Calculations on Ti₃CoTe [P2₁/m, no. 11] with r2SCAN yield a mean Bader charge on titanium atoms of 1.05 e, a mean Bader charge on cobalt atoms of -1.57 e and a mean Bader charge on tellurium atoms of -1.60 e.
With r2SCAN, we obtain for Yb₆Cl₁₃ [C2/c, no. 15] a mean Bader charge on ytterbium atoms of 1.71 e and a mean Bader charge on chlorine atoms of -0.79 e.
With r2SCAN, we obtain for HfCoRuIn [F-43m] a mean Bader charge on hafnium atoms of 1.55 e, a mean Bader charge on cobalt atoms of -0.55 e, a mean Bader charge on ruthenium atoms of -1.25 e and a mean Bader charge on indium atoms of 0.25 e.
With r2SCAN, we obtain for Sr₃AlSi₃ [C2/m, no. 12] a mean Bader charge on strontium atoms of 1.30 e, a mean Bader charge on aluminum atoms of 1.27 e and a mean Bader charge on silicon atoms of -1.72 e.
With r2SCAN, we obtain for Fr₃IrF₆ [C2/m, no. 12] a mean Bader charge on francium atoms of 0.94 e, a mean Bader charge on iridium atoms of 1.70 e and a mean Bader charge on fluorine atoms of -0.75 e.
Calculations on KNd(SO₄)₂ [P2₁/c, no. 14] with r2SCAN yield a mean Bader charge on potassium atoms of 0.91 e, a mean Bader charge on neodymium atoms of 2.37 e, a mean Bader charge on sulfur atoms of 4.08 e and a mean Bader charge on oxygen atoms of -1.43 e.
With r²SCAN+rVV10, we obtain for As₂Se₂S [P-1, no. 2] a mean Bader charge on arsenic atoms of 0.58 e, a mean Bader charge on selenium atoms of -0.31 e and a mean Bader charge on sulfur atoms of -0.54 e.
Calculations on Ag5AsSe6 [C2/m] with r2SCAN yield a mean Bader charge on silver atoms of 0.41 e, a mean Bader charge on arsenic atoms of 0.62 e and a mean Bader charge on selenium atoms of -0.45 e.